Within DFT (PBEsol), MgGeAs2 (I-42d) (at 3 GPa) is found to have a min. optical phonon freq. at Γ (imag. as negative) of 52.59 cm⁻¹.